First-principles data

Compound  Space group  Theory  Result
SiC  #164  r2SCAN meta-GGA  unit cell volume 85.28 Å³; number of formula units Z 4
Ti$_2$NbCN$_2$  #186  DFT (PBEsol)  unit cell volume 118.3 Å³; number of formula units Z 2
LiBa8Zn7As8F8  I-4m2  r2SCANh  unit cell volume 1373 Å³; number of formula units Z 2; volume per atom 21.45 Å³
CaMnSnO$_4$  #74  r2SCAN+U  unit cell volume (28 atoms) 383.3 Å³